{"formula": "Al₂O₃(011̄2) (R3̄c)/YN(100) (Fm3̄m) junction", "xc": "r2SCAN+rVV10 with HSE06 band edges", "valence band offset (Al₂O₃ relative to YN) [eV]": -2.71, "conduction band offset (Al₂O₃ relative to YN) [eV]": 4.42}
{"formula": "Ga₂O₃(101̄1) (R3̄c)/OsSi(100) (P2₁3) junction", "xc": "r2SCAN+rVV10 with HSE06 band edges", "valence band offset (Ga₂O₃ relative to OsSi) [eV]": -3.53, "conduction band offset (Ga₂O₃ relative to OsSi) [eV]": 0.307}